Computed values

intermetallic SrAuZn3 in Fmm2 by DFT (PBEsol) → lattice parameter along the a axis 6.014 angstrom, cell parameter along the b axis 6.029 angstrom, lattice parameter c 11.09 angstrom, density ρ 7.944 g cm⁻³, mean distance to the closest neighbouring atom 2.702 angstrom, mean Zn–neighbor distance (4 nearest neighbors) 2.579 angstrom
beta′-Mg9Si5, p-type carriers by r2SCAN + SOC (remark: The undoped crystal's own electrons and holes change the coefficient by 10 μV/K or more up to 10¹⁹ per cm³ at 300 K, up to 10¹⁹ at 600 K and up to 10²⁰ at 900 K, and the second set's often at heavier doping and lower temperature too. Those values, of which some even have their sign reversed, hang on the gap, and on giving electrons and holes the same relaxation time. r2SCAN usually makes a gap too narrow. HSE06 gives these bands a gap of 0.17 eV) → Seebeck coefficient at room temperature and a carrier concentration of 1e+19 cm⁻³ 166 uV/K, Seebeck coefficient at room temperature and a carrier concentration of 1e+20 cm⁻³ 70 uV/K, Seebeck coefficient at room temperature and a carrier concentration of 1e+21 cm⁻³ 48 uV/K
scandium titanium nickel nitride Sc2Ti4Ni3N3 in C2/c by DFT (r2SCAN) → ωp 1.82 eV, rms electron group velocity at EF 1.59 ×10⁵ m/s, ρ0 × λ 25.8 ×10⁻¹⁶ Ω m², lowest free-carrier plasma energy 1.64 eV, plasma frequency along the direction where it is highest 1.99 eV, product of resistivity and electron mean free path along the most favourable axis 22.4 ×10⁻¹⁶ Ω m²
barium magnesium gallium nitride BaMg2Ga2N4 in Cm by DFT (r2SCAN) → incompressibility 129 GPa
C8H3Cl2CuNO4 in P21/c by r2SCAN+rVV10 → magnitude of e²qQ/h at the N site 2.81 MHz, highest-frequency N NQR line 2.12 MHz
SrFeCmHfO6 in F-43m by r2SCAN+U → V/N 12.8 A^3/atom
La4SbTe2S in P2/m by r2SCAN+rVV10 → electric field gradient (EFG) Vzz at antimony nuclei 0.88 ×10²¹ V/m², asymmetry parameter of the electric field gradient at Sb 0.66, magnitude of e²qQ/h at the Sb site 11.6 MHz, highest-frequency Sb NQR line 3.25 MHz, electric field gradient (EFG) Vzz at sulfur nuclei -0.60 ×10²¹ V/m², asymmetry parameter of the electric field gradient at S 0.15
manganese in copper by DFT (r2SCAN) → concentration coefficient of the stacking fault energy (SFE) -0.413 mJ/m² per at.%, pure-metal stacking-fault energy 51.1 mJ/m², solute-induced volume change ΔV per solute atom 3.48 Å^3